Hf3Ru (Immm) / DFT (PBEsol) / unit cell volume 151.0 Å³ / number of formula units Z 2
δ-HfN / r2SCAN meta-GGA / unit cell volume (Z = 4) 91.84 Å³ / volume per atom 11.48 Å³
ScNi2Ge2 (I4/mmm, #139) / SevenNet-l3i5 (machine-learned potential) / unit cell volume 151.4 Å³ / number of atoms in the cell 10
TiCuAl2 (R3m, #160) / EAM (force field) / unit cell volume (hexagonal axes, 12 atoms) 191.1 Å³